Task: estimate the r²SCAN result for RhLa3 (Pnma).
Answer: volume 31.7 Å³ per atom

Q: What does HSE06 give for the (010) surface of Ta3MoAs3P (Cm) (8.4 Å film)?
A: The work function is 4.84 eV.

Q: What does r²SCAN give for IrRhSrGe2 (P4/nmm)?
A: The interband ε2 (3 eV) is 8.0 and the interband ε2 (5 eV) is 5.1.

Q: What does PBEsol give for a (010)-oriented surface of SnZnSc (Pnma) (8.6 Å film)?
A: The density of states within about 0.2 eV of the Fermi level is 0.663 states/eV per atom.